{"formula": "V3Te4Se2", "sg": "C2/m, No. 12", "xc": "r²SCAN", "mean-field critical temperature [K]": 750, "Curie–Weiss θ [K]": 744}